Computed values

Sc₂O₂S(0001) [P6₃/mmc]/GaF₃(0001) [R-3c] heterojunction; r2SCAN+rVV10 with HSE06 band edges; ΔE_v (Sc₂O₂S relative to GaF₃): 5.55 eV; ΔE_c (Sc₂O₂S relative to GaF₃): 1.04 eV
Cu₂SnS₃(010) [Cc]/Sc₂Se₃(001) [Fddd] heterojunction; r2SCAN+rVV10 with HSE06 band edges; ΔE_v (Cu₂SnS₃ relative to Sc₂Se₃): 0.34 eV; ΔE_c (Cu₂SnS₃ relative to Sc₂Se₃): -0.30 eV
AlN(11-20) [P6₃mc]/Zn₂PN₃(100) [Cmc2₁] heterojunction; r2SCAN+rVV10 with HSE06 band edges; ΔE_v (AlN relative to Zn₂PN₃): -0.118 eV; ΔE_c (AlN relative to Zn₂PN₃): 1.31 eV
F-43m CdS(110) on Pnma LaScO3(001); r2SCAN+rVV10 with HSE06 band edges; ΔE_v (CdS relative to LaScO₃): 0.820 eV; ΔE_c (CdS relative to LaScO₃): -2.91 eV
R-3m KErS2(10-14) on R3m InGaZnO4(11-20); r2SCAN+rVV10 with HSE06 band edges (remark: 4f levels left out); ΔE_v (KErS₂ relative to InGaZnO₄): 0.980 eV; ΔE_c (KErS₂ relative to InGaZnO₄): 1.19 eV
ZnGeP₂(110) [I-42d]/Sr₂GeSe₄(100) [Ama2] heterojunction; r2SCAN+rVV10 with HSE06 band edges; ΔE_v (ZnGeP₂ relative to Sr₂GeSe₄): 1.07 eV; ΔE_c (ZnGeP₂ relative to Sr₂GeSe₄): 0.31 eV
P42/mnm ZnF2(110) on Pa-3 MgSe2(100); r2SCAN+rVV10 with HSE06 band edges; ΔE_v (ZnF₂ relative to MgSe₂): -3.90 eV; ΔE_c (ZnF₂ relative to MgSe₂): -0.408 eV
Cmcm DyCl3(010) on Fm-3m PbS(111); r2SCAN+rVV10 with HSE06 band edges (remark: 4f levels left out); ΔE_v (DyCl₃ relative to PbS): -4.26 eV
BeTe(110) [F-43m]/Ba₂ZnN₂(001) [I4/mmm] heterojunction; r2SCAN+rVV10 with HSE06 band edges; ΔE_v (BeTe relative to Ba₂ZnN₂): -1.59 eV; ΔE_c (BeTe relative to Ba₂ZnN₂): -0.393 eV
P63/mmc GaS(0001) on P-3m1 SrZn2As2(0001); r2SCAN+rVV10 with HSE06 band edges; ΔE_v (GaS relative to SrZn₂As₂): -1.73 eV; ΔE_c (GaS relative to SrZn₂As₂): -0.54 eV
GaSb(110) [F-43m]/ZrO₂(110) [Fm-3m] heterojunction, coincidence cell 2; r2SCAN+rVV10 with HSE06 band edges; ΔE_v (GaSb relative to ZrO₂): 3.42 eV; ΔE_c (GaSb relative to ZrO₂): -0.964 eV
AlPO₄(0001) [P3₁21]/SiO₂(10-10) [P3₂21] heterojunction, coincidence cell 2; r2SCAN+rVV10 with HSE06 band edges; ΔE_v (AlPO₄ relative to SiO₂): 0.772 eV; ΔE_c (AlPO₄ relative to SiO₂): 0.749 eV
WS₂(0001) [P6₃/mmc]/WSe₂(0001) [P6₃/mmc] heterojunction; r2SCAN+rVV10 with HSE06 band edges; ΔE_v (WS₂ relative to WSe₂): -0.419 eV; ΔE_c (WS₂ relative to WSe₂): -0.331 eV
F-43m CdTe(110) on Pnnm CaCl2(110); r2SCAN+rVV10 with HSE06 band edges; ΔE_v (CdTe relative to CaCl₂): 3.06 eV; ΔE_c (CdTe relative to CaCl₂): -2.69 eV
Fddd Sc2S3(001) on Ia-3 Gd2O3(110); r2SCAN+rVV10 with HSE06 band edges (remark: 4f levels left out); ΔE_v (Sc₂S₃ relative to Gd₂O₃): 1.50 eV; ΔE_c (Sc₂S₃ relative to Gd₂O₃): -1.96 eV
I-42d ZnSiAs2(110) on I-42d AgGaS2(110), fit 2; HSE (remark: this method missed its lab check); ΔE_v (ZnSiAs₂ relative to AgGaS₂): 0.93 eV; ΔE_c (ZnSiAs₂ relative to AgGaS₂): 0.34 eV
NaLuS₂(10-14) [R-3m]/GaAs(100) [F-43m] heterojunction, coincidence cell 2; r2SCAN+rVV10 with HSE06 band edges; ΔE_v (NaLuS₂ relative to GaAs): -2.00 eV; ΔE_c (NaLuS₂ relative to GaAs): -0.0623 eV
Ibam SiS2(010) on P4/nmm SrHBr(001); r2SCAN+rVV10 with HSE06 band edges; ΔE_v (SiS₂ relative to SrHBr): 0.0243 eV; ΔE_c (SiS₂ relative to SrHBr): -0.876 eV
Sr₃As₄(110) [Fdd2]/CuGaO₂(01-12) [R-3m] heterojunction; r2SCAN+rVV10 with HSE06 band edges; ΔE_v (Sr₃As₄ relative to CuGaO₂): 1.23 eV; ΔE_c (Sr₃As₄ relative to CuGaO₂): -0.08 eV
Ca₄P₂O(110) [I4/mmm]/SrZn₂As₂(10-11) [P-3m1] heterojunction; r2SCAN+rVV10 with HSE06 band edges; ΔE_v (Ca₄P₂O relative to SrZn₂As₂): -0.82 eV; ΔE_c (Ca₄P₂O relative to SrZn₂As₂): 0.13 eV
Ag₃PS₄(100) [Pmn2₁]/RbYS₂(0001) [R-3m] heterojunction, coincidence cell 2; r2SCAN+rVV10 with HSE06 band edges; ΔE_v (Ag₃PS₄ relative to RbYS₂): -1.87 eV; ΔE_c (Ag₃PS₄ relative to RbYS₂): -2.79 eV
PbS(100) [Fm-3m]/CaPdF₆(11-20) [R-3] heterojunction; r2SCAN+rVV10 with HSE06 band edges; ΔE_v (PbS relative to CaPdF₆): 3.92 eV
Ba₃As₂O₈(0001) [R-3m]/Cu₂O(111) [Pn-3m] heterojunction; r2SCAN+rVV10 with HSE06 band edges; ΔE_v (Ba₃As₂O₈ relative to Cu₂O): -2.69 eV; ΔE_c (Ba₃As₂O₈ relative to Cu₂O): 1.62 eV
ZnSnP₂(100) [I-42d]/AlInAs₂(001) [P-4m2] [zincblende (100)] heterojunction, coincidence cell 3; r2SCAN+rVV10 (remark: not checked against measurements); ΔE_v (ZnSnP₂ relative to AlInAs₂): 0.03 eV; ΔE_c (ZnSnP₂ relative to AlInAs₂): 0.18 eV